Computed values

CaCoPt2Ga4 (R-3m); DFT (PBEsol) (remark: another spin order may be lower); total spin moment 0.67 μB per formula unit
Ba3Ho4O9 (R32); DFT (r2SCAN) (remark: 4f moments left out); total spin moment 0.00 μB per formula unit